Calculated properties

CaCd2P2 (0001)/tetragonal HfO2 (101); r2SCAN+rVV10; work of separation: 0.577 J/m²; shortest distance across: 2.32 Å; interface dipole: 0.525 eV